Calculated properties

half-Heusler LiZnAs [F-43m] was studied in vdW-DF-C09, where its volume of the unit cell equals 209.2 Å³, its number of formula units Z equals 4 and its volume per atom equals 17.43 Å³. NiSi4 [R-3m, No. 166] was studied in DFT (r2SCAN), where its volume of the unit cell (hexagonal axes, 30 atoms) equals 499.2 Å³. Zr3AlO [Cmcm, No. 63] was studied in DFT (r2SCAN), where its volume of the unit cell (Z = 4) equals 344.8 Å³. Within DFT (r2SCAN), Pt2CdGa [P4/mmm, No. 123] is found to have a volume of the unit cell (Z = 1) of 63.64 Å³. W3Ta2TiAl2 [Pm, No. 6] was studied in hybrid DFT (HSE06), where its volume of the unit cell (8 atoms) equals 128.2 Å³. Within PET-OMAD-S (machine-learned potential), Hf2SiGe [Pmmm] is found to have a volume of the unit cell of 70.95 Å³, a number of formula units Z of 1 and a volume per atom of 17.74 Å³. Within DFT (r2SCAN), Sn2GeSiO8 [P2/m, No. 10] is found to have a volume of the unit cell of 123.1 Å³ and a number of formula units Z of 1. Eu2Cr5O10 [P-1] was studied in r2SCAN+U, where its volume of the unit cell equals 210.5 Å³ and its number of formula units Z equals 1. V4Re [I4/m, No. 87] was studied in PET-OMat-S (machine-learned potential), where its volume of the unit cell equals 136.5 Å³ and its number of atoms in the cell equals 10. RbAc6P5Te2 [P63/mmc, No. 194] was studied in hybrid DFT (HSE06), where its volume of the unit cell (28 atoms) equals 955.4 Å³ and its volume per atom equals 34.12 Å³. YRhIn2 [Cmcm, No. 63] was studied in DFT (r2SCAN), where its volume of the unit cell (Z = 4) equals 346.6 Å³. Nb4AlSn [I422] was studied in MACE-MPA-0 (machine-learned potential), where its volume of the unit cell (Z = 2) equals 223.4 Å³.